Calculated properties

[r2SCAN+rVV10] InSe (space group Pnnm): vibrational entropy (50 K) = 14.4 J/(mol K), vibrational entropy (100 K) = 35.0 J/(mol K), vibrational entropy (200 K) = 64.4 J/(mol K), vibrational entropy (298 K) = 83.2 J/(mol K), vibrational entropy (600 K) = 117.4 J/(mol K), vibrational entropy (1000 K) = 142.8 J/(mol K) [experiment: InSe (phase not stated): standard entropy = 19.5 cal/(mol K) (298 K)]
[r2SCAN meta-GGA] Pt2In2O7 (space group Fd-3m): vibrational entropy (50 K) = 11 J/(mol K), vibrational entropy (100 K) = 47 J/(mol K), vibrational entropy (200 K) = 128 J/(mol K), vibrational entropy (298 K) = 199 J/(mol K), vibrational entropy (600 K) = 360 J/(mol K), vibrational entropy (1000 K) = 492 J/(mol K)
[r2SCAN+rVV10] SrIn2Se4 (space group Cccm): vibrational entropy (50 K) = 48.3 J/(mol K), vibrational entropy (100 K) = 120.4 J/(mol K), vibrational entropy (200 K) = 223.3 J/(mol K), vibrational entropy (298 K) = 289.1 J/(mol K), vibrational entropy (600 K) = 408.8 J/(mol K), vibrational entropy (1000 K) = 497.0 J/(mol K)
[r2SCAN meta-GGA] NbIrBa2O6 (space group Fm-3m): vibrational entropy (50 K) = 15 J/(mol K), vibrational entropy (100 K) = 59 J/(mol K), vibrational entropy (200 K) = 149 J/(mol K), vibrational entropy (298 K) = 222 J/(mol K), vibrational entropy (600 K) = 375 J/(mol K), vibrational entropy (1000 K) = 497 J/(mol K)
[r2SCAN meta-GGA] Na4VO4(OH) (space group Pnma): vibrational entropy (50 K) = 19 J/(mol K), vibrational entropy (100 K) = 69 J/(mol K), vibrational entropy (200 K) = 169 J/(mol K), vibrational entropy (298 K) = 248 J/(mol K), vibrational entropy (600 K) = 410 J/(mol K), vibrational entropy (1000 K) = 540 J/(mol K)
[r2SCAN+rVV10] Ba2ZnPN (space group P21/m): vibrational entropy (50 K) = 23.5 J/(mol K), vibrational entropy (100 K) = 66.0 J/(mol K), vibrational entropy (200 K) = 131.0 J/(mol K), vibrational entropy (298 K) = 175.0 J/(mol K), vibrational entropy (600 K) = 258.5 J/(mol K), vibrational entropy (1000 K) = 321.5 J/(mol K)
[r2SCAN+rVV10] Ba3Ag2S4 (space group C2/m): vibrational entropy (50 K) = 60.3 J/(mol K), vibrational entropy (100 K) = 151.2 J/(mol K), vibrational entropy (200 K) = 280.8 J/(mol K), vibrational entropy (298 K) = 365.4 J/(mol K), vibrational entropy (600 K) = 518.4 J/(mol K), vibrational entropy (1000 K) = 632.7 J/(mol K)
[r2SCAN+U] TiTaO4 (space group I41md): vibrational entropy (50 K) = 6.6 J/(mol K), vibrational entropy (100 K) = 24.6 J/(mol K), vibrational entropy (200 K) = 69.0 J/(mol K), vibrational entropy (298 K) = 109.8 J/(mol K), vibrational entropy (600 K) = 198.6 J/(mol K), vibrational entropy (1000 K) = 271.2 J/(mol K)
[r2SCAN meta-GGA] InGaN2 (space group Pmc21): vibrational entropy (50 K) = 5.2 J/(mol K), vibrational entropy (100 K) = 20.0 J/(mol K), vibrational entropy (200 K) = 50.8 J/(mol K), vibrational entropy (298 K) = 77.2 J/(mol K), vibrational entropy (600 K) = 136.0 J/(mol K), vibrational entropy (1000 K) = 184.4 J/(mol K)
[r2SCAN+U] CrCl2 (space group Pnnm): vibrational entropy (50 K) = 14.7 J/(mol K), vibrational entropy (100 K) = 39.0 J/(mol K), vibrational entropy (200 K) = 77.4 J/(mol K), vibrational entropy (298 K) = 104.1 J/(mol K), vibrational entropy (600 K) = 154.5 J/(mol K), vibrational entropy (1000 K) = 192.3 J/(mol K) [experiment: standard entropy = 115.3 J/(mol K) (orthorhombic, 298 K)]
[r2SCAN meta-GGA] Cu2LiAsS4 (space group I-42m): vibrational entropy (50 K) = 24.8 J/(mol K), vibrational entropy (100 K) = 75.2 J/(mol K), vibrational entropy (200 K) = 165.6 J/(mol K), vibrational entropy (298 K) = 233.6 J/(mol K), vibrational entropy (600 K) = 364.8 J/(mol K), vibrational entropy (1000 K) = 464.8 J/(mol K)
[r2SCAN meta-GGA] MgRuSn4 (space group I4/mcm): vibrational entropy (50 K) = 26.4 J/(mol K), vibrational entropy (100 K) = 83.4 J/(mol K), vibrational entropy (200 K) = 169.2 J/(mol K), vibrational entropy (298 K) = 225.0 J/(mol K), vibrational entropy (600 K) = 327.0 J/(mol K), vibrational entropy (1000 K) = 403.2 J/(mol K)